Simulation summary

orthorhombic Sc2NiAs [Amm2], -2% biaxial strain in the (001) plane | HSE (remark: without LO-TO splitting) | highest phonon wavenumber at q = 0 (without LO–TO splitting): 281 cm⁻¹
Y3Cu7Al2 [R-3m] | r²SCAN | elastic modulus c11: 148 GPa | elastic modulus c12: 81.6 GPa | elastic modulus c13: 75.9 GPa | elastic modulus c33: 173 GPa | elastic modulus c44: 49.0 GPa | elastic modulus c14: 3.8 GPa
orthorhombic Hf3GeC [Cmcm] | optB88-vdW (remark: doubtful: it includes the strain energy of another functional's geometry) | formation energy from the elements: -0.84 eV atom⁻¹
triclinic BaGeB2Se6 [P1] | r²SCAN | elastic modulus c45: 4.6 GPa | elastic modulus c46: 5.6 GPa | elastic modulus c56: 0.9 GPa
Cu3(SeO3)2Cl2 [C2/m] | r²SCAN+U+rVV10 | Cu 3d electron count per atom (filled states): 9.2 | mean energy of the filled copper 3d states measured from the valence band edge: -3.30 eV | Se 4p electron count per atom (filled states): 2.1 | mean energy of the filled selenium 4p states measured from the valence band edge: -5.13 eV | Cl 3p electron count per atom (filled states): 5.6 | mean energy of the filled chlorine 3p states measured from the valence band edge: -1.33 eV
monoclinic LaTa3O9 [C2/m], H_i | HSE | (+/0) charge transition level above the VBM: 3.79 eV | (+/0) charge transition level below the CBM: 0.00 eV
tetragonal LaRuSi3 [I4mm] | r²SCAN | width of the photon-energy range with hyperbolic dispersion: 0.00 eV | average interband ε₂ between 800 and 2500 nm: 29
triclinic C13H10N4O [P-1] | r²SCAN+rVV10 shifted to the HSE06 gap | calculated energy difference ΔE (absorption onset minus band gap): 0.07 eV | direct absorption edge (α = 10 μm⁻¹): 3.10 eV | absorption coefficient at 589 nm from direct transitions: 0.00 per μm | theoretical maximum power conversion efficiency of a 0.5 μm thick solar cell from direct absorption: 4.0 %
MgV2O6 (10-1)/BaAl2Te4 (100) heterojunction | r²SCAN+rVV10 with HSE06 band edges | VBO (MgV2O6 relative to BaAl2Te4): -3.50 eV | CBO (MgV2O6 relative to BaAl2Te4): -1.53 eV
cubic Ir7Al [Fm-3m] | r²SCAN | elastic modulus c11: 552 GPa | elastic modulus c12: 240 GPa | elastic modulus c44: 242 GPa
tetragonal LuNpO4 [P4/mmm] | r²SCAN | energy above the hull (EAH): 47 meV per atom | cohesive energy: 6.92 eV atom⁻¹ | D_calc: 10.78 g/cm³ | DFT+SOC formation energy: -3.600 eV atom⁻¹
V3Ru [Cmcm] | r²SCAN | V–V nearest-neighbor distance: 2.54 angstrom | shortest V–Ru bond length: 2.55 angstrom
orthorhombic Zr2ZnAs [Amm2] | r²SCAN | C_abs/V of a small sphere in water (400–700 nm): 14 μm²/μm³ | C_abs/V of a small sphere in water (700–1350 nm): 6.0 μm²/μm³
monoclinic In2CrGeSe6 [C2/c] | r²SCAN+rVV10 | energy above the hull (EAH): 119 meV per atom | cohesive energy: 3.45 eV atom⁻¹ | D_calc: 5.56 g/cm³
Sr2CuZn7 [P-4m2] | r²SCAN | Im ε_inter at ħω = 0.5 eV: 59 | Im ε_inter at ħω = 0.75 eV: 42 | Im ε_inter at ħω = 1 eV: 34 | Im ε_inter at ħω = 1.25 eV: 33 | Im ε_inter at ħω = 1.5 eV: 27 | Im ε_inter at ħω = 2 eV: 13
triclinic C32H22F10N2O6 [P-1], v_O, site 2i at 0.23 0.3 0.81, in equilibrium with the phases into which the crystal would decompose | r²SCAN+rVV10 with HSE06 band edges | defect formation energy at the valence band maximum (q = 0): 0.86 eV | defect formation energy at the valence band maximum (q = -1): 4.59 eV
Cu2CdSiTe2S2 [Fmm2], N on Te's site | DD-RSH-CAM | (0/-) charge transition level above the VBM: 0.51 eV | (0/-) charge transition level below the CBM: 0.81 eV
trigonal BaGe4O9 [P321], Ge_i | HSE (remark: further charges may be stable; The perfect crystal gains by a distortion that a defect or a carrier set off in another calculation, so it is probably unstable at 0 K, and these numbers are for the undistorted form) | (4+/2+) charge transition level above the VBM: 2.23 eV | (4+/2+) charge transition level below the CBM: 3.03 eV | (2+/0) charge transition level above the VBM: 4.16 eV | (2+/0) charge transition level below the CBM: 1.09 eV
tetragonal La2Ni3RuGa4 [P-4m2] | r²SCAN | C_abs/V of a small sphere in water (400–700 nm): 19 μm²/μm³ | C_abs/V of a small sphere in water (700–1350 nm): 4.8 μm²/μm³
a-Ga15S68Sb17 | a learned potential | mass density ρm: 3.455 g/cm³ | number density n: 39.289 atoms/nm³
orthorhombic La2Ge [Pnma] | r²SCAN | Ge local moment: -0.03 μB
hexagonal NbPtGa [P63/mmc] | r²SCAN | density of states at the Fermi level with spin-orbit coupling: 0.55 per eV per atom
tetragonal SmMnSbO [P4/nmm] | r²SCAN | hole eff. mass (ab plane): 0.35 m₀ | mh* (∥ c): 14 m₀
ZnInGaO4 [R3m], Pb on Ga's site | DD-RSH-CAM (remark: further charges may be stable) | zero-phonon line for hole capture in charge state 0: 3.69 eV | relaxation energy for hole capture in charge state 0: 1.01 eV | mean phonon energy ħω for hole capture at q = 0: 72 meV | lower bound on the HR factor for hole capture at charge 0: 14.0 | classical hole capture barrier from the configuration coordinate diagram (initial charge 0): 1.76 eV | emission peak energy for radiative hole capture in charge state 0: 2.67 eV